With r²SCAN+U, we obtain for AgMn₃(BO₃)₄ (space group R32, rhombohedral) an average QTAIM atomic volume of Ag of 16.1 Å3, an average QTAIM atomic volume of Mn of 7.2 Å3, an average QTAIM atomic volume of B of 1.5 Å3 and an average QTAIM atomic volume of O of 12.4 Å3.
With r²SCAN, we obtain for AuIn₂ (space group C2/m, monoclinic) an average QTAIM atomic volume of Au of 24.7 Å3 and an average QTAIM atomic volume of In of 22.2 Å3.
Calculations on K₂TlPbCl₆ (space group P2₁/c, monoclinic) with r²SCAN+rVV10 yield an average QTAIM atomic volume of K of 21.8 Å3, an average QTAIM atomic volume of Tl of 23.5 Å3, an average QTAIM atomic volume of Pb of 23.1 Å3 and an average QTAIM atomic volume of Cl of 34.9 Å3.
Calculations on Rb₂OsO₂Cl₄ (space group I4/mmm, tetragonal) with r²SCAN+rVV10 yield an average QTAIM atomic volume of Rb of 26.4 Å3, an average QTAIM atomic volume of Os of 11.8 Å3, an average QTAIM atomic volume of O of 18.5 Å3 and an average QTAIM atomic volume of Cl of 29.5 Å3.
Calculations on LaAu11Al (space group C2/m) with r²SCAN yield an average QTAIM atomic volume of La of 21.1 Å3, an average QTAIM atomic volume of Au of 19.9 Å3 and an average QTAIM atomic volume of Al of 6.5 Å3.
With r²SCAN+rVV10, we obtain for Sr₃GeCl₂ (space group Immm, orthorhombic) an average QTAIM atomic volume of Sr of 21.3 Å3, an average QTAIM atomic volume of Ge of 50.6 Å3 and an average QTAIM atomic volume of Cl of 34.8 Å3.
With r²SCAN, we obtain for La₂Cu₆P₅ (space group I4/mmm, tetragonal) an average QTAIM atomic volume of La of 21.0 Å3, an average QTAIM atomic volume of Cu of 12.1 Å3 and an average QTAIM atomic volume of P of 19.4 Å3.
With r²SCAN, we obtain for ScMoC2 (space group P63/mmc) an average QTAIM atomic volume of Sc of 8.8 Å3, an average QTAIM atomic volume of Mo of 11.6 Å3 and an average QTAIM atomic volume of C of 11.9 Å3.
With r²SCAN, we obtain for CsMoHP2O9 (space group P21/c) an average QTAIM atomic volume of Cs of 37.8 Å3, an average QTAIM atomic volume of Mo of 9.1 Å3, an average QTAIM atomic volume of H of 1.2 Å3, an average QTAIM atomic volume of P of 2.9 Å3 and an average QTAIM atomic volume of O of 17.1 Å3.
With r²SCAN, we obtain for Mg₆Pt₂Au (space group Immm, orthorhombic) an average QTAIM atomic volume of Mg of 7.2 Å3, an average QTAIM atomic volume of Pt of 48.2 Å3 and an average QTAIM atomic volume of Au of 46.5 Å3.
With r²SCAN, we obtain for Zr5Ge2 (space group C2/c) an average QTAIM atomic volume of Zr of 19.5 Å3 and an average QTAIM atomic volume of Ge of 25.1 Å3.
With r²SCAN+rVV10, we obtain for Ca₃As₄ (space group Fdd2, orthorhombic) an average QTAIM atomic volume of Ca of 14.2 Å3 and an average QTAIM atomic volume of As of 32.1 Å3.
Calculations on Bi₂MgO₅ (space group P2₁/c, monoclinic) with r²SCAN yield an average QTAIM atomic volume of Bi of 17.1 Å3, an average QTAIM atomic volume of Mg of 5.0 Å3 and an average QTAIM atomic volume of O of 15.6 Å3.
Calculations on Ba₄AlSi₃ (space group Pmm2, orthorhombic) with r²SCAN yield an average QTAIM atomic volume of Ba of 31.9 Å3, an average QTAIM atomic volume of Al of 29.6 Å3 and an average QTAIM atomic volume of Si of 36.2 Å3.
Calculations on YUCl₆ (space group R3̄, rhombohedral) with r²SCAN+U yield an average QTAIM atomic volume of Y of 14.1 Å3, an average QTAIM atomic volume of U of 22.0 Å3 and an average QTAIM atomic volume of Cl of 33.8 Å3.
Calculations on DyOsB₂ (space group Pnma, orthorhombic) with r²SCAN yield an average QTAIM atomic volume of Dy of 13.9 Å3, an average QTAIM atomic volume of Os of 18.1 Å3 and an average QTAIM atomic volume of B of 8.7 Å3.
Calculations on Na₂ScGaI₆ (space group R3, rhombohedral) with r²SCAN+rVV10 yield an average QTAIM atomic volume of Na of 10.1 Å3, an average QTAIM atomic volume of Sc of 11.6 Å3, an average QTAIM atomic volume of Ga of 24.2 Å3 and an average QTAIM atomic volume of I of 51.2 Å3.
With r²SCAN+rVV10, we obtain for La3AgO (space group Pnma) an average QTAIM atomic volume of La of 26.6 Å3, an average QTAIM atomic volume of Ag of 33.8 Å3 and an average QTAIM atomic volume of O of 13.4 Å3.
Calculations on Rb₂LiNbSe₄ (space group Fddd, orthorhombic) with r²SCAN+rVV10 yield an average QTAIM atomic volume of Rb of 30.5 Å3, an average QTAIM atomic volume of Li of 3.5 Å3, an average QTAIM atomic volume of Nb of 15.8 Å3 and an average QTAIM atomic volume of Se of 42.9 Å3.
With r²SCAN+U, we obtain for LiCr₂(PO₄)₃ (space group Cc, monoclinic) an average QTAIM atomic volume of Li of 3.5 Å3, an average QTAIM atomic volume of Cr of 6.7 Å3, an average QTAIM atomic volume of P of 2.8 Å3 and an average QTAIM atomic volume of O of 15.2 Å3.
Calculations on RaSb2F12 (space group C2) with r²SCAN+rVV10 yield an average QTAIM atomic volume of Ra of 26.6 Å3, an average QTAIM atomic volume of Sb of 8.3 Å3 and an average QTAIM atomic volume of F of 15.2 Å3.
With r²SCAN, we obtain for Cr2RhPt9 (space group P4/mmm) an average QTAIM atomic volume of Cr of 9.4 Å3, an average QTAIM atomic volume of Rh of 13.5 Å3 and an average QTAIM atomic volume of Pt of 16.3 Å3.
Calculations on Rb2NaAgCl5 (space group Cmc21) with r²SCAN+rVV10 yield an average QTAIM atomic volume of Rb of 27.0 Å3, an average QTAIM atomic volume of Na of 9.8 Å3, an average QTAIM atomic volume of Ag of 19.1 Å3 and an average QTAIM atomic volume of Cl of 33.0 Å3.
With r²SCAN, we obtain for Sc₃OsC₄ (space group C2/m, monoclinic) an average QTAIM atomic volume of Sc of 9.4 Å3, an average QTAIM atomic volume of Os of 17.2 Å3 and an average QTAIM atomic volume of C of 11.8 Å3.
With r²SCAN, we obtain for Ti₂Fe₄Ga₃ (space group P3̄m1, trigonal) an average QTAIM atomic volume of Ti of 10.0 Å3, an average QTAIM atomic volume of Fe of 13.6 Å3 and an average QTAIM atomic volume of Ga of 14.5 Å3.
With r²SCAN+U, we obtain for Sr6CoRu2O12 (space group C2/m) an average QTAIM atomic volume of Sr of 16.5 Å3, an average QTAIM atomic volume of Co of 8.1 Å3, an average QTAIM atomic volume of Ru of 9.5 Å3 and an average QTAIM atomic volume of O of 13.6 Å3.
Calculations on LiCuPuSe₃ (space group Cmcm, orthorhombic) with r²SCAN yield an average QTAIM atomic volume of Li of 4.7 Å3, an average QTAIM atomic volume of Cu of 14.0 Å3, an average QTAIM atomic volume of Pu of 19.7 Å3 and an average QTAIM atomic volume of Se of 33.1 Å3.
With r²SCAN, we obtain for alpha-V₃S an average QTAIM atomic volume of V of 11.3 Å3 and an average QTAIM atomic volume of S of 15.9 Å3.
Calculations on HfFe (space group Pm3̄m, cubic) with r²SCAN yield an average QTAIM atomic volume of Hf of 13.8 Å3 and an average QTAIM atomic volume of Fe of 17.0 Å3.
Calculations on Sr₃LaAu₄ (space group Im3̄m, cubic) with r²SCAN yield an average QTAIM atomic volume of Sr of 19.0 Å3, an average QTAIM atomic volume of La of 23.8 Å3 and an average QTAIM atomic volume of Au of 34.1 Å3.
Calculations on NaYbFeO₃ (space group C2/m, monoclinic) with r²SCAN+U yield an average QTAIM atomic volume of Na of 7.5 Å3, an average QTAIM atomic volume of Yb of 12.2 Å3, an average QTAIM atomic volume of Fe of 9.9 Å3 and an average QTAIM atomic volume of O of 13.9 Å3.
Calculations on C₅H₅NO₄S (space group P2₁2₁2₁, orthorhombic) with r²SCAN+rVV10 yield an average QTAIM atomic volume of C of 9.3 Å3, an average QTAIM atomic volume of H of 3.8 Å3, an average QTAIM atomic volume of O of 16.6 Å3, an average QTAIM atomic volume of N of 13.5 Å3 and an average QTAIM atomic volume of S of 4.9 Å3.